HSE06 run on B1 aluminum nitride, -1.5% biaxial strain in (111), no Poisson relaxation finished: theoretical VBM–CBM gap = 6.3 eV [lab value: unstrained AlN (2H, P63mc): band gap = 6.2 eV (direct)]
HSE06+D3 run on C4H5F3O3 [#2], at 3 gigapascals finished: theoretical VBM–CBM gap = 6.7 eV
OFR2 run on MgY2Ni4Sn3 [#115], constrained to the MgY2Ni4Ge3 lattice finished: theoretical VBM–CBM gap = 0.0 eV
HSE06 run on BaYZn2Ge2, film with its surfaces parallel to the (11-20) planes, film thickness ~8 Å, plane indexed on the ordered lattice, Li replacing the outermost Zn atoms finished: theoretical VBM–CBM gap = 0.0 eV
HSE06 run on KGaPbS4 [#82] finished: theoretical VBM–CBM gap = 2.7 eV
HSE06 run on ordered Ta4CoAl0.5Ga0.5 [#89], -3% biaxial strain in (001), no Poisson relaxation finished: theoretical VBM–CBM gap = 0.0 eV
HSE06 run on Au2ZnSn [Pmmn] finished: theoretical VBM–CBM gap = 0.0 eV
HSE06 run on NiSnF6 [#12] finished: theoretical VBM–CBM gap = 5.4 eV
optB86b-vdW run on Cu2MoSe4 [I-42m] finished: theoretical VBM–CBM gap = 0.8 eV
r²SCAN run on CuPO3 [#12] finished: theoretical VBM–CBM gap = 1.7 eV
PBEsol run on Au2GeSiS4 [Fmm2], on the lattice of Ag2GeSiS4 finished: theoretical VBM–CBM gap = 0.8 eV
r²SCAN+rVV10 run on Ni3RuSb3 [P63/mmc] finished: theoretical VBM–CBM gap = 0.0 eV